crystal & symmetry & functional & remark & result \\
\hline
Si4C3Ge & No. 156 & rVV10 & - & cell volume V 110.0 Å³; number of atoms in the cell 8; volume per atom 13.75 Å³ \\
RhSbO4 & No. 65 & DFT (r2SCAN) & - & unit cell volume 133.6 Å³; number of formula units Z 2; volume per atom 11.13 Å³ \\
LiFe3O2Cl6 & No. 164 & r2SCAN+U+rVV10 & - & unit cell volume 223.6 Å³; number of formula units Z 1 \\
Y4NO3 & Pm-3m & GAM & - & unit cell volume (8 atoms) 116.1 Å³ \\
Zn2Ni3In & R-3m & PET-OMat-S (machine-learned potential) & - & cell volume V (hexagonal axes, Z = 3) 262.3 Å³ \\
Hg3Ga4Se9 & No. 1 & r2SCAN+rVV10 & - & volume of the unit cell (16 atoms) 414.9 Å³ \\
ScGaAl2 & No. 123 & DFT-PBE & - & unit-cell volume 68.72 Å³; number of atoms in the cell 4 \\
TaNbCo4 & F-43m & DFT-PBEsol & - & unit cell volume 292.3 Å³; number of atoms in the cell 24 \\
Mg3CdSe4 & No. 115 & PET-OMAD-S (machine-learned potential) & - & volume of the conventional unit cell 213.2 Å³; number of formula units Z 1 \\
Pb2Lu2O5 & No. 123 & HISS+SOC & - & unit cell volume (9 atoms) 145.3 Å³ \\
InSb (indium monoantimonide) & No. 166 & DFT-PBE & doubtful: the k-mesh, or the interpolation on it, may be too coarse & unit cell volume (hexagonal axes, Z = 3) 165.3 Å³ \\
BaTcPF & P4/nmm & DFT (r2SCAN) & - & unit cell volume 161.2 Å³; number of formula units Z 2 \\